compound	symmetry	functional	result
CeMgRu	C2/m	r²SCAN	cell volume V 269.6 Å³; number of formula units Z 4; volume per atom 22.47 Å³
MnB2	Pmmn	r²SCAN	cell volume V 46.86 Å³; number of atoms in the cell 6
In2SbP	P3m1	PBE	cell volume V (4 atoms) 125.1 Å³
AuCu4Ag	F-43m	r2SCAN+SOC	cell volume V 322.9 Å³; number of atoms in the cell 24
Ca2FePdN	P4/mmm	r²SCAN	cell volume V 90.55 Å³; number of atoms in the cell 5
Ga2BiSbS4	P2	r²SCAN	cell volume V 177.9 Å³; number of atoms in the cell 8; volume per atom 22.24 Å³
LiAlAs4	F222	r2SCAN+rVV10	cell volume V (24 atoms) 526.6 Å³
DyRhGa5	P4/mmm	r²SCAN	cell volume V 124.9 Å³; number of atoms in the cell 7
CsAu2As	R-3m	r²SCAN	cell volume V (hexagonal axes, 24 atoms) 903.6 Å³
KCd4P3	R-3m	r²SCAN	cell volume V (hexagonal axes) 589.0 Å³; number of formula units Z 3
ordered Cd0.25Hg0.75Te	Amm2	HSE06	cell volume V (16 atoms) 595.0 Å³
CaAl2Ga2O7	P-1	PBEsol	cell volume V 311.3 Å³; number of formula units Z 2
Te2Se	P63mc	r2SCAN+D4	cell volume V 184.4 Å³; number of atoms in the cell 6; volume per atom 30.74 Å³
Sc2AlN3	I4/mmm	PET-MAD-S 1.6 (machine-learned potential)	cell volume V 124.8 Å³; number of atoms in the cell 12
Co2IrPd6	P-3m1	r²SCAN	cell volume V (Z = 1) 126.5 Å³
SnGe3Se4	R-3m	PBEsol	cell volume V (hexagonal axes) 543.6 Å³; number of formula units Z 3